Formula	Symmetry	System	Theory	Remark	Result
Br6 In2 Sn1	R3, no. 146	-	r²SCAN+rVV10	-	exfoliation energy per unit area 27.3 meV/Å^2; exfoliation energy 146 meV per atom; interlayer binding energy without relaxation of the isolated layer 49.8 meV/Å^2; vacuum level shift ΔE_vac across the layer 2.01 eV
Rh₃Hf/amorphous Al₂O₃ stack	-	-	r²SCAN with HSE06 band edges	a learned potential made the glass; doubtful	ΦBp 4.013 eV
Fe8 Mn1 Ni3	Pmmm, no. 47	-	r2SCAN	-	V/N 11.7 Å^3/atom
N2 S1 U2	P3̄m1, no. 164	-	r2SCAN	-	unsigned quadrupole coupling constant (QCC) of S 1.48 MHz; highest S NQR frequency 0.740 MHz
B2 Ge1 O6 Sr1	R3̄, no. 148	-	r2SCAN	-	shear modulus μ 62.8 GPa; Young modulus 163 GPa; transverse contraction ratio 0.29; ρ 4.26 g/cc; bulk modulus (K) 122 GPa; elastic anisotropy (universal index) 2.3
Ag2 B1 In1 Se4	I4̄, no. 82	-	PET-OMAD-S (machine-learned potential)	-	softest optical mode frequency at q = 0 (negative if unstable) 26.78 cm-1; Tr(κL)/3 at room temperature 0.877 W/m-K; κL perpendicular to c at room temperature 0.916 W/m-K; lattice thermal conductivity κL along c at room temperature 0.798 W/m-K; κl,avg (300 K, no isotope scattering) 0.883 W/m-K
Al5 Pd6 Zr1	Cmmm, no. 65	-	r2SCAN	-	lightness in the CIE L*a*b* color space 79; CIELAB a* 0.00; CIELAB b* 5; chroma C* 5
NbNi2Sn	Fm-3m	(110) surface, 8.7 Å film	LDA	-	average DOS within approximately ±0.2 eV of the Fermi level 0.599 states/eV per atom
zinc-blende GaP	-	gallium monovacancy next to substitutional cadmium on the gallium site	HSE06	Cd_Ga–v_Ga can rearrange into a lower defect	metastable transition level ε(-/2-) measured from the VBM 0.76 eV; metastable transition level ε(-/2-) measured down from the CBM 1.48 eV
amorphous Si65Al35 oxynitride with 22% N	-	-	r²SCAN+rVV10	a learned potential made the glass	harmonic phonon specific heat at 100 K 0.227 J g⁻¹ K⁻¹; harmonic phonon specific heat at 150 K 0.387 J g⁻¹ K⁻¹; harmonic phonon specific heat at 200 K 0.526 J g⁻¹ K⁻¹; harmonic phonon specific heat at 250 K 0.644 J g⁻¹ K⁻¹; harmonic phonon specific heat at room temperature 0.741 J g⁻¹ K⁻¹; harmonic phonon specific heat at 400 K 0.886 J g⁻¹ K⁻¹
Mg1 Sc3 Zn4	I4/mmm, no. 139	-	r2SCAN	-	reflectance at a wavelength of 450 nm 51 %; reflectance at a wavelength of 550 nm 47 %; reflectance at a wavelength of 633 nm 46 %; reflectance at a wavelength of 650 nm 46 %
CaTiP2O8	C2/m	+3.6% biaxial strain in the (100) plane, other dimensions held	r2SCAN	-	calculated min. direct gap 2.677 eV